With r2SCAN, we obtain for rhombohedral Ge9Si (R3m) a formation energy of 0.0 eV/atom.

With r2SCAN+rVV10, we obtain for WS2 (0001)/AlAs (110) a work of separation of 0.25 J/m², a shortest distance across of 3.47 Å and an interface dipole of 0.05 eV.